Calculated properties

When α-CaAlF5 is calculated with r2SCAN, with faces that a learned potential relaxed and DFT didn't, the formation energy of a 5 nm particle, from slabs that a learned potential relaxed and DFT didn't is -3.952 eV per atom. When EuSiF (R-3m, rhombohedral) is calculated with r2SCAN, with faces that a learned potential relaxed and DFT didn't, the formation energy of a 5 nm particle, from slabs that a learned potential relaxed and DFT didn't is -2.160 eV per atom. When Nd2Ni2In (Cmmm, orthorhombic) (face: (0 1 0)) is calculated with r2SCAN, with faces that a learned potential relaxed and DFT didn't, the formation energy of a 5 nm particle, from slabs that a learned potential relaxed and DFT didn't is -0.234 eV per atom.